Calculated properties

potassium tetrafluoroberyllate (K2BeF4) [Fddd] by r2SCAN => energy of formation -3.28 eV per atom
Na2InO2F [P63/mmc] by r2SCAN => energy of formation -2.22 eV per atom
Ni2Ga3 [P-3m1] by r2SCAN => energy of formation -0.43 eV per atom
In4P3Sb [I-42m] by revTPSS (remark: doubtful: it includes the strain energy of another functional's geometry) => energy of formation -0.10 eV per atom